Calculated properties

Compound, Space group, Method, Result
MnIr2Pt, P4/mmm, DFT-r2SCAN, states at the Fermi level per eV per atom of its element (Mn 3d) 0.36; states at the Fermi level per eV per atom of its element (Ir 5d) 0.83; states at the Fermi level per eV per atom of its element (Pt 5d) 0.38
RhCeRbS₃, "P2₁/m, monoclinic", r²SCAN+rVV10, states at the Fermi level per eV per atom of its element (Ce 5d) 0.12; states at the Fermi level per eV per atom of its element (Ce 4f) 0.96; states at the Fermi level per eV per atom of its element (Rh 4d) 1.05; states at the Fermi level per eV per atom of its element (S 3p) 0.19
PtNi₂, "Pnma, orthorhombic", DFT-r2SCAN, states at the Fermi level per eV per atom of its element (Ni 3d) 1.33; states at the Fermi level per eV per atom of its element (Pt 5d) 0.48
Ru₅Hf₂B₂Sb, "P4/mbm, tetragonal", DFT-r2SCAN, states at the Fermi level per eV per atom of its element (Hf 5d) 0.28; states at the Fermi level per eV per atom of its element (Ru 4d) 0.33; states at the Fermi level per eV per atom of its element (B 2p) 0.096; states at the Fermi level per eV per atom of its element (Sb 5s) 0.007; states at the Fermi level per eV per atom of its element (Sb 5p) 0.069
FePt2, I4/mmm, DFT-r2SCAN, states at the Fermi level per eV per atom of its element (Fe 3d) 0.80; states at the Fermi level per eV per atom of its element (Pt 5d) 0.32
Cu₂La₃Si₄, "C2/m, monoclinic", DFT-r2SCAN, states at the Fermi level per eV per atom of its element (La 5d) 0.56; states at the Fermi level per eV per atom of its element (La 4f) 0.091; states at the Fermi level per eV per atom of its element (Cu 3d) 0.11; states at the Fermi level per eV per atom of its element (Si 3p) 0.29
ZnNiHf₂, "P4/mmm, tetragonal", DFT-r2SCAN, states at the Fermi level per eV per atom of its element (Hf 5d) 0.83; states at the Fermi level per eV per atom of its element (Ni 3d) 0.62; states at the Fermi level per eV per atom of its element (Zn 3d) 0.011
Ga₃ZnLa₆, "P2₁/m, monoclinic", DFT-r2SCAN, states at the Fermi level per eV per atom of its element (La 5d) 0.85; states at the Fermi level per eV per atom of its element (La 4f) 0.11; states at the Fermi level per eV per atom of its element (Zn 3d) 0.012; states at the Fermi level per eV per atom of its element (Ga 4s) 0.024; states at the Fermi level per eV per atom of its element (Ga 4p) 0.37
Ni₁₂MnCr₃, "P4/mmm, tetragonal", DFT-r2SCAN, states at the Fermi level per eV per atom of its element (Cr 3d) 1.33; states at the Fermi level per eV per atom of its element (Mn 3d) 0.20; states at the Fermi level per eV per atom of its element (Ni 3d) 0.96
Cu3Rh3Se8, R-3m, DFT-r2SCAN, states at the Fermi level per eV per atom of its element (Cu 3d) 0.51; states at the Fermi level per eV per atom of its element (Rh 4d) 0.74; states at the Fermi level per eV per atom of its element (Se 4p) 0.88
Cu2Au2In, C2/m, DFT-r2SCAN, states at the Fermi level per eV per atom of its element (Cu 3d) 0.098; states at the Fermi level per eV per atom of its element (Au 5d) 0.075; states at the Fermi level per eV per atom of its element (In 5s) 0.13; states at the Fermi level per eV per atom of its element (In 5p) 0.42
PaLa₃Cs₄Se₈, "R3̄m, rhombohedral", r²SCAN+rVV10, states at the Fermi level per eV per atom of its element (La 5d) 0.67; states at the Fermi level per eV per atom of its element (La 4f) 0.041; states at the Fermi level per eV per atom of its element (Pa 6d) 0.59; states at the Fermi level per eV per atom of its element (Pa 5f) 2.44; states at the Fermi level per eV per atom of its element (Se 4p) 0.038
Hf3MnFe2, P4/mmm, DFT-r2SCAN, states at the Fermi level per eV per atom of its element (Hf 5d) 0.57; states at the Fermi level per eV per atom of its element (Mn 3d) 1.01; states at the Fermi level per eV per atom of its element (Fe 3d) 0.36
Ga₄Pt₃NiY₂, "P4̄m2, tetragonal", DFT-r2SCAN, states at the Fermi level per eV per atom of its element (Y 4d) 0.77; states at the Fermi level per eV per atom of its element (Ni 3d) 0.45; states at the Fermi level per eV per atom of its element (Pt 5d) 0.27; states at the Fermi level per eV per atom of its element (Ga 4s) 0.038; states at the Fermi level per eV per atom of its element (Ga 4p) 0.50
Heusler InCu₂Sm, -, DFT-r2SCAN, states at the Fermi level per eV per atom of its element (Sm 5d) 0.61; states at the Fermi level per eV per atom of its element (Cu 3d) 0.087; states at the Fermi level per eV per atom of its element (In 5s) 0.013; states at the Fermi level per eV per atom of its element (In 5p) 0.35
SrNiAsH, P4/nmm, DFT-r2SCAN, states at the Fermi level per eV per atom of its element (Sr 4d) 0.24; states at the Fermi level per eV per atom of its element (Ni 3d) 0.78; states at the Fermi level per eV per atom of its element (As 4s) 0.015; states at the Fermi level per eV per atom of its element (As 4p) 0.55; states at the Fermi level per eV per atom of its element (H 1s) 0.017
cubic antiperovskite AlLa₃N, -, r²SCAN+rVV10, states at the Fermi level per eV per atom of its element (La 5d) 0.58; states at the Fermi level per eV per atom of its element (La 4f) 0.056; states at the Fermi level per eV per atom of its element (Al 3p) 0.24; states at the Fermi level per eV per atom of its element (N 2p) 0.033
BiAg₇F₁₂, "R3̄, rhombohedral", DFT-r2SCAN, states at the Fermi level per eV per atom of its element (Ag 4d) 0.87; states at the Fermi level per eV per atom of its element (Bi 6s) 0.027; states at the Fermi level per eV per atom of its element (Bi 6p) 0.026; states at the Fermi level per eV per atom of its element (F 2p) 0.24
La₄GeSbSe₂, "P2/m, monoclinic", r²SCAN+rVV10, states at the Fermi level per eV per atom of its element (Se 4p) 0.046
Cr₂Nb₄C₃P₃, "C2/c, monoclinic", DFT-r2SCAN, states at the Fermi level per eV per atom of its element (Nb 4d) 0.52; states at the Fermi level per eV per atom of its element (Cr 3d) 0.77; states at the Fermi level per eV per atom of its element (C 2p) 0.11; states at the Fermi level per eV per atom of its element (P 3p) 0.14
Ga₂MnY₆, "P6̄2m, hexagonal", DFT-r2SCAN, states at the Fermi level per eV per atom of its element (Y 4d) 0.73; states at the Fermi level per eV per atom of its element (Mn 3d) 0.50; states at the Fermi level per eV per atom of its element (Ga 4s) 0.018; states at the Fermi level per eV per atom of its element (Ga 4p) 0.41
Ga₅Cu₆Sc₃, "Immm, orthorhombic", DFT-r2SCAN, states at the Fermi level per eV per atom of its element (Sc 3d) 0.95; states at the Fermi level per eV per atom of its element (Cu 3d) 0.11; states at the Fermi level per eV per atom of its element (Ga 4s) 0.050; states at the Fermi level per eV per atom of its element (Ga 4p) 0.44
Mn₂AgS₄, "Fd3̄m, cubic", DFT-r2SCAN, states at the Fermi level per eV per atom of its element (Ag 4d) 0.10; states at the Fermi level per eV per atom of its element (Mn 3d) 0.40; states at the Fermi level per eV per atom of its element (S 3p) 0.38
ScSrGe, "P4/nmm, tetragonal", DFT-r2SCAN, states at the Fermi level per eV per atom of its element (Sr 4d) 0.10; states at the Fermi level per eV per atom of its element (Sc 3d) 0.21; states at the Fermi level per eV per atom of its element (Ge 4s) 0.001; states at the Fermi level per eV per atom of its element (Ge 4p) 0.029
CrV₃Ti₂, "R3̄m, rhombohedral", DFT-r2SCAN, states at the Fermi level per eV per atom of its element (Ti 3d) 1.87; states at the Fermi level per eV per atom of its element (V 3d) 1.23; states at the Fermi level per eV per atom of its element (Cr 3d) 0.53
La₃GeP, "Pmmn, orthorhombic", r²SCAN+rVV10, states at the Fermi level per eV per atom of its element (La 5d) 0.77; states at the Fermi level per eV per atom of its element (La 4f) 0.071; states at the Fermi level per eV per atom of its element (Ge 4s) 0.010; states at the Fermi level per eV per atom of its element (Ge 4p) 0.17; states at the Fermi level per eV per atom of its element (P 3p) 0.098
AuPd₃Mn, "C2/c, monoclinic", DFT-r2SCAN, states at the Fermi level per eV per atom of its element (Mn 3d) 0.12; states at the Fermi level per eV per atom of its element (Pd 4d) 0.32; states at the Fermi level per eV per atom of its element (Au 5d) 0.12
SnMnFe₂, "I4mm, tetragonal", DFT-r2SCAN, states at the Fermi level per eV per atom of its element (Fe 3d) 0.69; states at the Fermi level per eV per atom of its element (Mn 3d) 0.45; states at the Fermi level per eV per atom of its element (Sn 5s) 0.016; states at the Fermi level per eV per atom of its element (Sn 5p) 0.10
RuAg₃O₃F₃, "R3, rhombohedral", DFT-r2SCAN, states at the Fermi level per eV per atom of its element (Ag 4d) 0.27; states at the Fermi level per eV per atom of its element (Ru 4d) 1.16; states at the Fermi level per eV per atom of its element (O 2p) 0.55; states at the Fermi level per eV per atom of its element (F 2p) 0.052
Pt₆MgB₃, "Cm, monoclinic", DFT-r2SCAN, states at the Fermi level per eV per atom of its element (Pt 5d) 0.19; states at the Fermi level per eV per atom of its element (B 2p) 0.23
Pd₄SrSbP₂, "P4/mmm, tetragonal", DFT-r2SCAN, states at the Fermi level per eV per atom of its element (Sr 4d) 0.31; states at the Fermi level per eV per atom of its element (Pd 4d) 0.37; states at the Fermi level per eV per atom of its element (Sb 5s) 0.048; states at the Fermi level per eV per atom of its element (Sb 5p) 0.72; states at the Fermi level per eV per atom of its element (P 3p) 0.33
GaNiNb, "P6̄m2, hexagonal", DFT-r2SCAN, states at the Fermi level per eV per atom of its element (Nb 4d) 0.74; states at the Fermi level per eV per atom of its element (Ni 3d) 0.51; states at the Fermi level per eV per atom of its element (Ga 4s) 0.020; states at the Fermi level per eV per atom of its element (Ga 4p) 0.18